{"compound": "CeTaO4", "space_group": "P2/c", "method": "GGA-PBE", "cell volume V (12 atoms) [Å³]": 164.5}
{"compound": "Y4BiSbS3", "space_group": "P-6m2", "method": "PET-OMat-S (machine-learned potential)", "cell volume V (Z = 2) [Å³]": 508.5}
{"compound": "TaCo4Cu", "space_group": "F-43m, cubic", "method": "r²SCAN", "cell volume V (24 atoms) [Å³]": 289.4, "volume per atom [Å³]": 12.06}
{"compound": "Al2SeS", "space_group": "P-6m2, hexagonal", "method": "PBE+D3(BJ)", "cell volume V [Å³]": 183.6, "number of formula units Z": 2}
{"compound": "Sn4Ge3C", "space_group": "P-43m", "method": "GFN1-xTB (tight binding)", "cell volume V [Å³]": 192.4, "number of formula units Z": 1}
{"compound": "In2Sc2Ni", "space_group": "Fmmm, orthorhombic", "method": "HSE06", "remark": "doubtful: the k-mesh, or the interpolation on it, may be too coarse", "cell volume V (Z = 4) [Å³]": 409.7}
{"compound": "MgCd2SnO4", "space_group": "Imm2, orthorhombic", "method": "r²SCAN", "cell volume V [Å³]": 272.7, "number of formula units Z": 2}
{"compound": "SrZnC2N4", "space_group": "Cmcm, orthorhombic", "method": "GGA-PBEsol", "cell volume V [Å³]": 450.9, "number of atoms in the cell": 32}
{"compound": "KC3O4N3", "space_group": "C2/m, monoclinic", "method": "r²SCAN", "cell volume V (Z = 4) [Å³]": 554.4, "volume per atom [Å³]": 12.60}
{"compound": "NiAs-type PtBi", "method": "GGA-PBEsol", "cell volume V (4 atoms) [Å³]": 90.49}
{"compound": "Zr2AgGa", "space_group": "Pmm2, orthorhombic", "method": "GGA-PBEsol", "cell volume V [Å³]": 75.06, "number of atoms in the cell": 4}
{"compound": "CBrF3", "space_group": "P21/c, monoclinic", "method": "r²SCAN+rVV10", "cell volume V [Å³]": 335.2, "number of atoms in the cell": 20}
{"compound": "graphite (C)", "space_group": "P63/mmc, hexagonal", "method": "LDA", "cell volume V (4 atoms) [Å³]": 34.59}
{"compound": "La2BiS", "space_group": "P63/mmc", "method": "r²SCAN", "cell volume V (Z = 2) [Å³]": 250.4, "volume per atom [Å³]": 31.30}
{"compound": "BaSnP2O8", "space_group": "C2/m, monoclinic", "method": "HSE06", "cell volume V (24 atoms) [Å³]": 344.9}
{"compound": "RbNiPF6", "space_group": "P3, trigonal", "method": "r²SCAN", "cell volume V [Å³]": 149.6, "number of formula units Z": 1}
{"compound": "Fe2CoGa", "space_group": "F-43m", "method": "GGA-PBEsol", "cell volume V (Z = 4) [Å³]": 181.6, "volume per atom [Å³]": 11.35}
{"compound": "InGaBSb3", "space_group": "Cm, monoclinic", "method": "PET-MAD-S 1.6 (machine-learned potential)", "cell volume V (12 atoms) [Å³]": 317.4}
{"compound": "RhNiCu2", "space_group": "Fm-3m, cubic", "method": "PET-OMat-S (machine-learned potential)", "cell volume V [Å³]": 196.7, "number of formula units Z": 4}
{"compound": "TaW3CN3", "space_group": "P3m1, trigonal", "method": "PET-OMat-S (machine-learned potential)", "cell volume V (Z = 1) [Å³]": 84.88, "volume per atom [Å³]": 10.61}
{"compound": "Ta2NbWMo2", "space_group": "Cmmm, orthorhombic", "method": "optPBE-vdW", "cell volume V [Å³]": 204.1, "number of atoms in the cell": 12}
{"compound": "Ag8MoSb7S8", "space_group": "P1, triclinic", "method": "r²SCAN+rVV10", "cell volume V (24 atoms) [Å³]": 576.7}
{"compound": "TaNb2V2Mo", "space_group": "Cmmm", "method": "GGA-PBEsol", "cell volume V [Å³]": 188.4, "number of atoms in the cell": 12}
{"compound": "Li2CoO3", "space_group": "P21/m, monoclinic", "method": "r²SCAN+U", "cell volume V [Å³]": 191.0, "number of formula units Z": 4, "volume per atom [Å³]": 7.960}